Calculated properties

formula, symmetry, case, method, remark, result
tetragonal Ta2Pd9Au, "P4/mmm, no. 123", -, r²SCAN, -, DOS at the Fermi level (SOC included) 0.20 per eV per atom
monoclinic RbV5S8, "Cm, no. 8", -, r2SCAN+U and HSE06, -, "maximum thickness-shear electromechanical coupling coefficient k² 1.7 %; highest transverse thin-film piezoelectric coefficient e31,f 0.74 C/m²; highest piezoelectric harvester figure of merit 3.7 GPa"
orthorhombic YPd2Ga, "Pnma, no. 62", "neutral V(Ga) defect, Ga-rich regime", r²SCAN, -, formation energy before relaxation 2.35 eV; change in total magnetic moment 0.0 Bohr magnetons
CaAl2P2, P63/mmc, -, "PBEsol, with the gap widened to HSE06's", -, electronic dielectric constant with a scissor shift to the HSE06 band gap 9.3; static relative permittivity εr with the bandgap opened to match HSE06 14.6
rhombohedral Sr2Pt6SiP, "R-3m, no. 166", -, r²SCAN, -, N(EF) 0.35 per eV per atom
hexagonal MnCoGe, P63/mmc, -, GGA-PBEsol, -, atomic volume 11.7 A^3/atom
rhombohedral Co3B7O13I, "R3c, no. 161", -, HSE, -, largest absolute integrated magnetization in any Co atomic sphere 2.60 Bohr magnetons
BaAl2Sn3, P6/mmm, -, HSE, "doubtful: the k-mesh, or the interpolation on it, may be too coarse", "near-Fermi-level density of states (DOS, window half-width ≈ 0.2 eV) 0.430 states/eV per atom"
LiNbO3-type zinc metatitanate, "R3c, no. 161", "In(Zn) defect, 1 in every 8 substituted", HSE, doubtful: it includes the strain energy of another functional's geometry, substitutional energy 1.73 eV
SnSTe, C2/m, -, PBEsol+SOC, -, "near-Fermi-level density of states (DOS, window half-width ≈ 0.2 eV) 0.222 states/eV per atom"
"body-centered cubic W(110)/orthorhombic InBr(010) stack, fit 2", -, -, r2SCAN+rVV10 with HSE06 band edges, this method failed a lab check: a barrier's change between two metals on one substrate, Ec − EF at the interface 0.341 eV; EF − Ev at the interface 0.965 eV
tetragonal AgCu2AsTe4, "I-4, no. 82", temperature: 300, Boltzmann equation in r2SCAN+rVV10, "without scattering by electrons; metallic, and in good metals electrons carry most of the heat; the lattice part leaves out scattering by electrons, so may be too high", "Tr(κL)/3 at room temperature from DFT (r2SCAN) and the Boltzmann transport equation 2.10 W/mK; lattice thermal conductivity along the least conductive direction at room temperature (BTE, r2SCAN) 1.84 W/mK; lattice thermal conductivity anisotropy ratio κ_max/κ_min at room temperature (BTE, r2SCAN) 1.21"
L12 Pd3Sn, Pm-3m, +3.6% biaxial strain in the (001) plane, HSE, -, calculated energy band gap 0.00 eV
rhombohedral Cu2SnBr6, "R-3, no. 148", P = 4 GPa, r2SCAN+D3(BJ), -, softest optical mode frequency at q = 0 (negative if unstable) 33.85 cm⁻¹
amorphous Al0.84La0.08Si0.08O1.54, -, -, r2SCAN+rVV10, a learned potential made the glass, density 3.466 g/cm3; Young modulus 140.985 GPa; average cation coordination 4.749; bond length averaged over all bonds 1.895 Å; energy of formation -3.249 eV/atom
monoclinic PtAuGe3, "C2/m, no. 12", -, r²SCAN, -, mean net atomic charge of Pt from Bader analysis -0.90 e; mean net atomic charge of Au from Bader analysis -0.54 e; mean net atomic charge of Ge from Bader analysis 0.48 e